formula; symmetry; method; unit-cell volume [Å³]; number of formula units Z
BaCu₄Sb₄Sr₃; #12; DFT-HSE06; 651.3; 2